DFT results

* La3Ga3Al2SnO14 in P321: r²SCAN cell volume V 302.2 Å³, number of formula units Z 1
* Ca4Bi2O in I4/mmm: GGA-PBE cell volume (14 atoms) 377.6 Å³
* SrScCu10 in P6/mmm: GGA-PBE cell volume V 183.5 Å³, number of formula units Z 1
* RuCoSi4 in R-3m: GGA-PBE volume of the conventional unit cell (hexagonal axes, 18 atoms) 252.1 Å³
* Sr8SnPbO12 in R-3: optPBE-vdW volume of the unit cell (hexagonal axes, Z = 3) 1075 Å³, volume per atom 16.29 Å³
* HBO in R-3c: GGA-PBE unit cell volume (hexagonal axes) 996.3 Å³, number of atoms in the cell 54
* TaP in P-62m: r²SCAN+SOC unit cell volume (6 atoms) 107.1 Å³, volume per atom 17.84 Å³
* LuOsPd in P1: r²SCAN unit-cell volume 1327 Å³, number of formula units Z 25
* In3Ga3P2As4 in C222: MACE-MPA-0+D3(BJ) (machine-learned potential) unit-cell volume 596.2 Å³, number of formula units Z 2, volume per atom 24.84 Å³
* rocksalt CsCl: WC cell volume 330.6 Å³, number of formula units Z 4
* Pd3Bi2S2 in I213: r²SCAN+rVV10 cell volume 578.5 Å³, number of formula units Z 4
* Mg2RuH6 in Fm-3m: r²SCAN+rVV10 cell volume V 285.8 Å³, number of atoms in the cell 36, volume per atom 7.940 Å³
* Ba3Zn10In in Immm: r²SCAN volume of the unit cell (28 atoms) 628.3 Å³, volume per atom 22.44 Å³
* AgCl3 in R-3m: PET-OMat-S (machine-learned potential) volume of the unit cell (hexagonal axes) 333.5 Å³, number of atoms in the cell 12
* Sc4Se3S in Cmmm: r²SCAN unit-cell volume (16 atoms) 315.8 Å³
* Pd4GeSi3 in Pm: GGA-PBEsol conventional cell volume 118.9 Å³, number of formula units Z 1